Simulation summary

r2SCAN+rVV10 gives K₄CeAc₃S₈ (space group R3̄m) a density-of-states mass of conduction electrons of 11 m_e, a conduction band effective density of states Nc at 300 K of 8.7e+20 cm⁻³, a spacing of the two lowest conduction bands in the spin channel of the CBM of 0.01 eV, an energy of the opposite-spin conduction band minimum above the CBM of 0.11 eV, an effective hole mass for density of states calculations of 17 m_e and a valence-band effective DOS at 300 K of 1.7e+21 cm⁻³.
r2SCAN+rVV10 gives Ag₂PtF₆ (space group R3̄) a density-of-states mass of conduction electrons of 9.7 m_e, a conduction band effective density of states Nc at 300 K of 7.5e+20 cm⁻³, an energy separation to the next conduction band of 0.14 eV, an effective mass (holes) of 11 m_e, an effective hole mass for density of states calculations of 24 m_e and a valence-band effective DOS at 300 K of 2.9e+21 cm⁻³.
r2SCAN+rVV10 gives CsAuSiSe₃ (space group C2/m) a density-of-states mass of conduction electrons of 0.76 m_e, a conduction band effective density of states Nc at 300 K of 1.7e+19 cm⁻³, an energy separation to the next conduction band of 0.19 eV, an effective mass (holes) of 0.95 m_e, an effective hole mass for density of states calculations of 0.97 m_e and a valence-band effective DOS at 300 K of 2.4e+19 cm⁻³.
r2SCAN+U gives K₃Co₂PaO₆ (space group C2/m) a density-of-states mass of conduction electrons of 5.2 m_e, a conduction band effective density of states Nc at 300 K of 3e+20 cm⁻³, a spacing of the two lowest conduction bands in the spin channel of the CBM of 0.05 eV, an energy of the opposite-spin conduction band minimum above the CBM of 0.13 eV, an effective mass (holes) of 4.3 m_e and an effective hole mass for density of states calculations of 3.9 m_e.
r2SCAN+rVV10 gives CaSn₃Te₄ (space group I4/mmm) a density-of-states mass of conduction electrons of 0.45 m_e, a conduction band effective density of states Nc at 300 K of 7.5e+18 cm⁻³, an energy separation to the next conduction band of 0.00 eV, an effective mass (holes) of 0.045 m_e, an effective hole mass for density of states calculations of 0.064 m_e and a valence-band effective DOS at 300 K of 4e+17 cm⁻³.
r2SCAN gives Na₃HF₂ (space group Immm) a density-of-states mass of conduction electrons of 0.72 m_e, a conduction band effective density of states Nc at 300 K of 1.5e+19 cm⁻³, an energy separation to the next conduction band of 2.78 eV, an effective mass (holes) of 3.5 m_e, an effective hole mass for density of states calculations of 13 m_e and a valence-band effective DOS at 300 K of 1.1e+21 cm⁻³.
r2SCAN gives Rb₂PdF₆ (space group Fm3̄m) a density-of-states mass of conduction electrons of 6.0 m_e, a conduction band effective density of states Nc at 300 K of 3.6e+20 cm⁻³, an energy separation to the next conduction band of 0.19 eV, an effective mass (holes) of 18 m_e, an effective hole mass for density of states calculations of 36 m_e and a valence-band effective DOS at 300 K of 5.5e+21 cm⁻³.
r2SCAN predicts that Ra2AcBiO6 (space group R-3) has a density-of-states mass of conduction electrons of 0.63 m_e, a conduction band effective density of states Nc at 300 K of 1.3e+19 cm⁻³, an energy separation to the next conduction band of 2.96 eV, an effective mass (holes) of 1.4 m_e, an effective hole mass for density of states calculations of 8.1 m_e and a valence-band effective DOS at 300 K of 5.8e+20 cm⁻³.
r2SCAN predicts that BaMnAsF (space group P4/nmm) has a density-of-states mass of conduction electrons of 5.5 m_e, a conduction band effective density of states Nc at 300 K of 3.3e+20 cm⁻³, a spacing of the two lowest conduction bands in the spin channel of the CBM of 0.00 eV, an effective mass (holes) of 0.72 m_e, an effective hole mass for density of states calculations of 3.3 m_e and a valence-band effective DOS at 300 K of 1.5e+20 cm⁻³.
r2SCAN+U gives KFeGe2O6 (space group C2/c) a density-of-states mass of conduction electrons of 20 m_e, a conduction band effective density of states Nc at 300 K of 2.2e+21 cm⁻³, a spacing of the two lowest conduction bands in the spin channel of the CBM of 0.00 eV, an effective mass (holes) of 7.4 m_e, an effective hole mass for density of states calculations of 8.8 m_e and a valence-band effective DOS at 300 K of 6.5e+20 cm⁻³.
r2SCAN gives BaTaF₇ (space group Pa3̄) a density-of-states mass of conduction electrons of 26 m_e, a conduction band effective density of states Nc at 300 K of 3.4e+21 cm⁻³, an energy separation to the next conduction band of 0.00 eV, an effective hole mass for density of states calculations of 49 m_e, a valence-band effective DOS at 300 K of 8.5e+21 cm⁻³ and a splitting of the top two valence bands of 0.00 eV.
r2SCAN predicts that RbSbB₂O₆ (space group Pmn2₁) has a density-of-states mass of conduction electrons of 0.66 m_e, a conduction band effective density of states Nc at 300 K of 1.3e+19 cm⁻³, an energy separation to the next conduction band of 0.78 eV, an effective mass (holes) of 5.0 m_e, an effective hole mass for density of states calculations of 14 m_e and a valence-band effective DOS at 300 K of 1.3e+21 cm⁻³.
r2SCAN+rVV10 gives tungsten sulfide selenide (WSeS) (space group P3̄m1) a density-of-states mass of conduction electrons of 1.8 m_e, a conduction band effective density of states Nc at 300 K of 6.1e+19 cm⁻³, an energy separation to the next conduction band of 0.59 eV, an effective mass (holes) of 0.83 m_e, an effective hole mass for density of states calculations of 0.84 m_e and a valence-band effective DOS at 300 K of 1.9e+19 cm⁻³.
r2SCAN+rVV10 predicts that KSrBeCl₅ (space group C2/c) has a density-of-states mass of conduction electrons of 0.47 m_e, a conduction band effective density of states Nc at 300 K of 8.1e+18 cm⁻³, an energy separation to the next conduction band of 0.59 eV, an effective mass (holes) of 5.9 m_e, an effective hole mass for density of states calculations of 5.8 m_e and a valence-band effective DOS at 300 K of 3.5e+20 cm⁻³.
r2SCAN predicts that rubidium bichromate (Rb₂Cr₂O₇) (space group C2/c) has a density-of-states mass of conduction electrons of 17 m_e, a conduction band effective density of states Nc at 300 K of 1.8e+21 cm⁻³, an energy separation to the next conduction band of 0.00 eV, an effective mass (holes) of 27 m_e, an effective hole mass for density of states calculations of 22 m_e and a valence-band effective DOS at 300 K of 2.5e+21 cm⁻³.
r2SCAN predicts that Mg4Sb2O9 (space group P-1) has a density-of-states mass of conduction electrons of 0.43 m_e, a conduction band effective density of states Nc at 300 K of 7.1e+18 cm⁻³, an energy separation to the next conduction band of 1.41 eV, an effective mass (holes) of 13 m_e, an effective hole mass for density of states calculations of 12 m_e and a valence-band effective DOS at 300 K of 1e+21 cm⁻³.
r2SCAN predicts that YAu₂(SO₄)₄ (space group C2/m) has a density-of-states mass of conduction electrons of 9.4 m_e, a conduction band effective density of states Nc at 300 K of 7.3e+20 cm⁻³, a spacing of the two lowest conduction bands in the spin channel of the CBM of 0.19 eV, an energy of the opposite-spin conduction band minimum above the CBM of 0.00 eV, an effective mass (holes) of 5.1 m_e and an effective hole mass for density of states calculations of 3.3 m_e.
r2SCAN+rVV10 predicts that ScHBr₂ (space group P6₃/mmc) has a density-of-states mass of conduction electrons of 6.5 m_e, a conduction band effective density of states Nc at 300 K of 4.1e+20 cm⁻³, an energy separation to the next conduction band of 0.10 eV, an effective mass (holes) of 1.1 m_e, an effective hole mass for density of states calculations of 1.5 m_e and a valence-band effective DOS at 300 K of 4.8e+19 cm⁻³.
r2SCAN+rVV10 predicts that RbBaMnS₄ (space group P2₁/m) has a density-of-states mass of conduction electrons of 0.68 m_e, a conduction band effective density of states Nc at 300 K of 1.4e+19 cm⁻³, a spacing of the two lowest conduction bands in the spin channel of the CBM of 0.20 eV, an energy of the opposite-spin conduction band minimum above the CBM of 0.93 eV, an effective mass (holes) of 1.6 m_e and an effective hole mass for density of states calculations of 1.6 m_e.
r2SCAN+U predicts that SrFe(CO3)2 (space group P-1) has a density-of-states mass of conduction electrons of 3.3 m_e, a conduction band effective density of states Nc at 300 K of 1.5e+20 cm⁻³, a spacing of the two lowest conduction bands in the spin channel of the CBM of 0.22 eV, an effective hole mass for density of states calculations of 26 m_e, a valence-band effective DOS at 300 K of 3.3e+21 cm⁻³ and a ΔE to next VB (same spin) of 1.17 eV.
r2SCAN+rVV10 predicts that Rb₂Te₅ (space group C2/m) has a density-of-states mass of conduction electrons of 1.1 m_e, a conduction band effective density of states Nc at 300 K of 2.8e+19 cm⁻³, an energy separation to the next conduction band of 0.56 eV, an effective mass (holes) of 0.36 m_e, an effective hole mass for density of states calculations of 0.41 m_e and a valence-band effective DOS at 300 K of 6.7e+18 cm⁻³.
r2SCAN+rVV10 gives RbLaMgBr6 (space group P-31c) a density-of-states mass of conduction electrons of 47 m_e, a conduction band effective density of states Nc at 300 K of 8.1e+21 cm⁻³, an energy separation to the next conduction band of 0.00 eV, an effective mass (holes) of 8.7 m_e, an effective hole mass for density of states calculations of 15 m_e and a valence-band effective DOS at 300 K of 1.4e+21 cm⁻³.
r2SCAN+rVV10 gives cesium aluminum bromide (CsAlBr₄) (space group Pnma) a density-of-states mass of conduction electrons of 0.39 m_e, a conduction band effective density of states Nc at 300 K of 6e+18 cm⁻³, an energy separation to the next conduction band of 0.37 eV, an effective mass (holes) of 3.7 m_e, an effective hole mass for density of states calculations of 6.8 m_e and a valence-band effective DOS at 300 K of 4.5e+20 cm⁻³.
r2SCAN+rVV10 gives KHo₂CuSe₄ (space group Cmcm) a density-of-states mass of conduction electrons of 0.95 m_e, a conduction band effective density of states Nc at 300 K of 2.3e+19 cm⁻³, an energy separation to the next conduction band of 0.00 eV, an effective mass (holes) of 0.68 m_e, an effective hole mass for density of states calculations of 0.87 m_e and a valence-band effective DOS at 300 K of 2e+19 cm⁻³.